formula	space group	functional	direct-transition absorption onset at α = 1 × 10⁴ cm⁻¹ [eV]	calculated onset energy in excess of the band gap Eg [eV]	direct-transition absorption onset at α = 10 × 10⁴ cm⁻¹ [eV]	α at 589 nm (direct transitions only) [per μm]	ideal solar conversion efficiency of a 0.5 micron thick PV cell without phonon-assisted absorption [%]
cavoite (CaV₃O₇)	-	r2SCAN+U shifted to the HSE06 gap	4.06	0.16	4.48	0.00	0.0
La₂CuZrO₆	No. 11	r2SCAN shifted to the HSE06 gap	3.29	0.10	3.57	0.00	2.3